First-principles data

PbSr2 (Pnma) by r2SCAN+rVV10 -> net spin moment 0.00 Bohr magnetons per atom
NiP2PdS2 (P2_1) by r2SCAN -> net spin moment 0.00 Bohr magnetons per atom